First-principles data

When hexagonal BAs (space group P6₃/mmc) is calculated with rev-vdW-DF2, the unit cell volume (4 atoms) is 73.16 Å³.

We ran r2SCAN+D3(BJ) on tetragonal Na₂ScGaS₄ (space group I4̄) and found that its volume of the conventional unit cell is 383.5 Å³ and its number of formula units Z is 2.

When monoclinic LuWO₄ (space group P2/c) is calculated with r2SCAN+D3(BJ), the volume of the unit cell is 140.1 Å³, the number of atoms in the cell is 12 and the volume per atom is 11.67 Å³.

We ran r2SCAN meta-GGA on rhombohedral Ce₃Ni₇Al₁₃Ge₆ (space group R3m) and found that its cell volume V (hexagonal axes) is 1471 Å³, its number of formula units Z is 3 and its volume per atom is 16.91 Å³.

When CdS (space group R3m) is calculated with r2SCAN+D3(BJ)-ATM, the unit cell volume (hexagonal axes, 24 atoms) is 602.3 Å³.

We ran DFT (PBEsol) on orthorhombic FePtNi₆ (space group Pmm2) and found that its unit-cell volume (Z = 1) is 89.23 Å³.

We ran WC on cubic FeIr₃ (space group Pm3̄m) and found that its conventional cell volume is 54.53 Å³ and its number of formula units Z is 1.

When orthorhombic MgPtO₃ (space group Fddd) is calculated with r2SCAN+U, the unit cell volume (Z = 16) is 894.4 Å³ and the volume per atom is 11.18 Å³.